trigonal BaBiTeO6 (P312) by r²SCAN → states at Fermi level with spin-orbit coupling 0.20 per eV per atom
Sc2PtZn3 (Fmmm) by r²SCAN → interband ε2 (3 eV) 9.5, interband ε2 (5 eV) 9.7